compound; space group; case; method; result
2H-MoS2; P63/mmc; interstitial F; the study of a defect in HSE06 (with r2SCAN+rVV10's lattice and size correction); "EC − ED (HSE06) 1.17 eV; defect acceptor charge transition level (CTL) relative to EV from the HSE06 hybrid functional 0.28 eV; distance of the deepest charge transition level from the closer band edge, calculated with HSE06 0.28 eV"
6H-SiC; P63mc; N on Si's site; the study of a defect in HSE06 (with r2SCAN's lattice and size correction); "EC − ED (HSE06) 0.98 eV; defect acceptor charge transition level (CTL) relative to EV from the HSE06 hybrid functional 2.24 eV; distance of the deepest charge transition level from the closer band edge, calculated with HSE06 0.98 eV"
YSc3O6; Ia-3, #206; substitutional manganese impurity at the yttrium site; the study of a defect in HSE06 (with r2SCAN's lattice and size correction); "EC − ED (HSE06) 3.41 eV; defect acceptor charge transition level (CTL) relative to EV from the HSE06 hybrid functional 2.84 eV"
SrSn2O3; Pcca; Bi_Sn center; the study of a defect in HSE06 (with r2SCAN+rVV10's lattice and size correction); "EC − ED (HSE06) 1.01 eV; defect acceptor charge transition level (CTL) relative to EV from the HSE06 hybrid functional 1.76 eV; distance of the deepest charge transition level from the closer band edge, calculated with HSE06 1.01 eV"
CsNa2AuS2; Pnnm; In on Na's site; the study of a defect in HSE06 (with r2SCAN+rVV10's lattice and size correction); "EC − ED (HSE06) 1.75 eV; defect acceptor charge transition level (CTL) relative to EV from the HSE06 hybrid functional 2.98 eV; distance of the deepest charge transition level from the closer band edge, calculated with HSE06 1.43 eV"